rhombohedral ordered CdTe0.75Se0.25 [R3m, no. 160], antisite Te on the Cd sublattice, site 3a at 0 0 0.74, in the growth that favours it most by r2SCAN+rVV10 with HSE06 band edges → formation energy with Fermi level at valence band top (charge +2) 1.11 eV, formation energy with Fermi level at valence band top (charge +1) 1.18 eV, formation energy with Fermi level at valence band top (charge 0) 1.54 eV, formation energy with Fermi level at valence band top (charge -1) 2.53 eV, formation energy with Fermi level at valence band top (charge -2) 3.61 eV